Ni4O5Zn (Immm, orthorhombic), temperature: 300 K by r2SCAN+U => Λ_median of heat-carrying phonons 280 nm, median group speed of heat-conducting phonon modes 3.6 km/s, median phonon scattering time for heat-carrying modes 47 ps
Ba2KO (Cmme, orthorhombic) by r2SCAN+rVV10 => EFG asymmetry parameter η at the O site 0.16
GdI4Na (P2/m, monoclinic) by DFT-r2SCAN => atomic volume 42.0 Å³/atom
Br2Co2O3Te (Pccn, orthorhombic) by r2SCAN+U+rVV10 => total magnetic moment per atom 0.00 Bohr magnetons per atom
Ti4SnBiN2 (P-6m2), neutral Ti vacancy (site 1 of 2), 32-atom cell, from the pure elements by DFT-HSE06 (remark: doubtful: it includes the strain energy of another functional's geometry) => defect formation energy 1.89 eV
SrIn2S4 (I422) by PET-MAD-S 1.6+D3(BJ) (machine-learned potential) (remark: without LO-TO splitting) => ω_max(Γ) 357 cm-1
C2/m Sb2AsS2(20-1) on Pnnm FeAs2(001) by r2SCAN+rVV10 with HSE06 band edges => barrier height for holes going from Sb2AsS2 to FeAs2 0.38 eV, barrier height for electrons going from FeAs2 to Sb2AsS2 -0.34 eV
Au2BaPt3 (P6/mmm, hexagonal) by DFT-r2SCAN => shear modulus μ 54.3 GPa, Young's modulus 144 GPa, Poisson's ratio 0.33, density 15.2 g/cm³, inverse volume compressibility 137 GPa, elastic anisotropy index Aᵁ 0.07
Ni5Cu2Ga2 (C2/m) by DFT-r2SCAN => magnitude of C_Q(Ga) 16.4 MHz, highest pure quadrupole resonance frequency of gallium 8.42 MHz
IrNi2Te6 (C2/m, monoclinic) by r2SCAN+rVV10 => interlayer spacing in the crystal 5.32 angstrom, shortest distance between atoms in adjacent layers 3.36 angstrom
AsGe2Pd6 (P31m, trigonal), Si(Ge), 1 of 12 replaced by DFT-HSE06 => substitution energy -0.31 eV
Au2BaGeS4 (I222, orthorhombic) by r2SCAN+rVV10 shifted to the HSE06 gap => long-wavelength refractive index 2.53, electronic part of the relative permittivity (ε_el) 6.43, real part of the complex refractive index at 589 nm 2.73, long-wavelength birefringence 0.141, birefringence value (Δn) at λ = 589 nm 0.150, direct-transition absorption onset at α = 1 × 10⁴ cm⁻¹ 2.79 eV
Cd3S2Te2Zn (Pm, monoclinic), V(Cd)^× (site 1 of 3), 32-atom supercell, elemental reference states by r2SCAN+D3(BJ)-ATM => defect formation energy 3.46 eV
C9H12N4O3 (P-1, triclinic) by DFT-HSE06 => computed band-gap energy 5.19 eV
cubic Cu3VS4 (100)/tetragonal WO3 (001) interface by r2SCAN+rVV10 => shortest distance across the interface 2.02 angstrom
FeC6O4Cl2·3H2O (C2/c, monoclinic) by r2SCAN+U+rVV10 => shear modulus μ 11.6 GPa, Young's modulus 30.2 GPa, Poisson's ratio 0.30, density 2.28 g/cm³, inverse volume compressibility 22.8 GPa, elastic anisotropy index Aᵁ 2.5
ErCo(CN)6 (P63/mmc) by DFT-HSE06 (remark: 4f levels left out) => computed band-gap energy 6.14 eV
4H-silicon carbide, O(i)–C(Si) pair by DFT-HSE06 (remark: C_Si–O_i(+3) can rearrange into a lower defect; the host may rearrange around C_Si–O_i(+3); C_Si–O_i can rearrange into a lower defect) => binding energy (energy cost of separating the pair) for E_F at the VBM 1.95 eV
Ir2LaSb2 (P4/nmm, tetragonal) by DFT-r2SCAN => Bader partial charge averaged over La sites 1.62 e, Bader partial charge averaged over Ir sites -1.15 e, Bader partial charge averaged over Sb sites 0.34 e
Ni2Zn3Ge (Fd-3m), (111) surface, ending in Ni over 3 Ge by DFT-r2SCAN => E_vac − E_F 4.36 eV
amorphous C35B30N24Si11 at 2.765 g/cm³ by r2SCAN+rVV10 (remark: a learned potential made the glass) => minimum thermal conductivity at room temperature (Cahill-Pohl model) 1.8 W/(m K), high-T Cahill-Watson-Pohl minimum thermal conductivity 3.4 W/(m K), longitudinal speed of sound 11.7 km/s, transverse elastic wave velocity 6.69 km/s
Tm3Co2Ge4 (C2/m) by DFT-r2SCAN => Ge 4p PDOS per atom integrated over occupied states 3.0, barycentre of the filled part of the Ge 4p band referenced to the Fermi energy -3.23 eV
Cs2F5OTc (I4mm, tetragonal) by DFT-r2SCAN => ΔE_hull 45 meV atom⁻¹, E_coh 4.29 eV/atom, density 4.19 g/cm³
Ni20Al3B6 (Fm-3m) by DFT-r2SCAN => total magnetic moment per atom 0.00 Bohr magnetons per atom